DFT results

At the r2SCAN, static, by perturbation theory level, Ag$_{2}$CdTiS$_{4}$ (I$\bar{4}$) shows a static Kurtz–Perry effective NLO coefficient d$_{KP}$ of 52.79 pm/V and a maximum co-polarised NLO coefficient d in the static limit of 72.12 pm/V. At the r2SCAN, static, by perturbation theory level, CaTiO3 (R3c) shows a static Kurtz–Perry effective NLO coefficient d$_{KP}$ of 11.03 pm/V and a maximum co-polarised NLO coefficient d in the static limit of 18.92 pm/V.